PBE run on hexagonal AcPt3Ge2 [P6/mmm] finished: total moment μ_tot = 0.00 μB per formula unit
r2SCAN run on PuSi2 [P6/mmm] (remark: not the ground state; doubtful: the cell isn't fully relaxed) finished: total spin moment = 5.31 μB/formula unit
optB86b-vdW run on Pd2MnSn [Fm-3m] finished: net magnetisation per formula unit = 4.13 μ_B
r2SCAN run on cubic KSrGeNbO6 [F-43m] finished: magnetic moment per formula unit = 0.00 μB
r2SCAN+rVV10 run on cubic Ge7Si [P-43m] finished: magnetic moment per formula unit = 0.00 μB
r2SCAN run on trigonal IrS2 (iridium disulphide) [P-3m1] finished: total magnetic moment = 0.00 μB/formula unit
r2SCAN run on cubic Ta2WZn [Fm-3m] finished: magnetic moment = 0.00 μB per formula unit
r2SCAN+rVV10 run on tetragonal CdF2·2H2O [I-4m2] finished: total magnetic moment = 0.00 μB per formula unit
r2SCAN run on tetragonal CoRhNiAl3 [P4mm] (remark: another spin order may be lower) finished: magnetic moment = 0.76 μB per formula unit
r2SCAN+U run on cubic AcCoO3 [Pm-3m] finished: net magnetisation per formula unit = 2.0 μ_B
PBEsol run on rhombohedral TaB2 (tantalum diboride) [R-3m] finished: magnetic moment per formula unit = 0.00 μB
r2SCAN run on tetragonal Be7SiN6 [P42/nnm] finished: total magnetic moment = 0.00 μB/formula unit
TM run on trigonal Sn2VSSe5 [P3m1] (remark: another spin order may be lower) finished: magnetic moment per formula unit = 1.03 μB
r2SCAN run on orthorhombic FeB (iron monoboride) [Pnma] finished: net moment = 1.79 μB/formula unit
r2SCAN run on monoclinic Hf2Ni5N [Pm] (remark: the magnetic order is undecided) finished: magnetic moment = 1.05 μB/formula unit
WC run on tetragonal CoAg [P4/nmm] (remark: another spin order may be lower) finished: total magnetic moment per formula unit = 1.72 μB
r2SCAN run on MgAl3 [Pm-3m] finished: total spin moment per formula unit = 0.00 μB
r2SCANh run on Cu8In7GaSe8S8 [C2] finished: magnetic moment = 0.00 μB/formula unit
r2SCAN+rVV10 run on orthorhombic Rb4BaS3 [Cmcm] finished: magnetic moment = 0.00 μB/formula unit
HSE06 run on tetragonal NaCaBi [P4/nmm] finished: magnetic moment = 0.00 μB per formula unit
r2SCAN+rVV10 run on orthorhombic AlWO5 [Pmm2] (remark: the magnetic order is undecided) finished: magnetic moment = 0.50 μB/formula unit
r2SCAN+rVV10 run on monoclinic Tl2Sn2S3 [C2/c] finished: net moment = 0.00 μB/formula unit
r2SCAN+rVV10 run on orthorhombic Be3O2F2 [Pmc21] finished: total moment μ_tot = 0.00 μB per formula unit
PBEsol+U run on CoF2 [P42/mnm] (remark: other calculations of this phase find no net moment) finished: magnetic moment = 3.00 μB/formula unit
r2SCAN run on tetragonal AcPt2Si2 [P4/nmm] finished: total spin moment = 0.00 μB per formula unit
r2SCAN run on orthorhombic PTeO5 [Pnma] finished: magnetic moment = 0.00 μB per formula unit
r2SCAN+rVV10 run on OsIr2 [Cmcm] finished: total spin moment = 0.00 μB/formula unit
r2SCAN+U run on orthorhombic ZrVO4 [Cmmm] finished: magnetic moment = 0.00 μB/formula unit
r2SCAN run on cubic La4NiCd [F-43m] finished: magnetic moment per formula unit = 0.00 μB
r2SCAN run on beta-HfB2O5 finished: total spin moment = 0.00 μB/formula unit
PBE run on tetragonal Fe4V4Si7 [I4/mmm] finished: total magnetic moment per formula unit = 0.00 μB
PBEsol+U run on orthorhombic Ca2MnO4 (dicalcium manganate) [Pbam] (remark: other calculations of this phase find no net moment) finished: net magnetic moment = 3.00 μB per formula unit